Simulation summary

Q: What does r2SCAN+U give for Ni2Al2O5 [Pmma, no. 51]?
A: The density is 4.94 g/cm³ and the energy above competing phases is 27 meV/atom.